formula, symmetry, system, functional, remark, result
Ga3Al5N8, C222, under uniaxial strain of +1.5% in the [100] direction, r²SCAN, doubtful, hole conductivity effective mass (directional harmonic mean) 0.773 m₀
CuBiO2, P63/mmc, -, r²SCAN, -, energy above the convex hull 142 meV/atom; cohesive energy of the solid 3.84 eV per atom; crystal density 7.35 g/cm³; spin-orbit-corrected formation energy per atom -0.753 eV per atom
Rh3Ca5, P63/mcm, -, r²SCAN, -, Ca 3d partial density of states at the Fermi level per eV per Ca atom 0.25; Rh 4d partial density of states at the Fermi level per eV per Rh atom 0.33
Ni2CrSnO6, R3, -, r2SCAN+U, -, ρλ along the worst axis 52.1 ×10⁻¹⁶ Ω m²; transport spin polarization Pt 100 %